First-principles data

Ruddlesden-Popper Sr2TiO4 (I4/mmm, no. 139); r2SCAN for the defects, against the other code's G0W0 band edges; Fermi-level limit for hole doping measured upward from the one-shot GW valence band top 1.15 eV; depth of the n-type pinning level below the G₀W₀ quasiparticle CBM -1.22 eV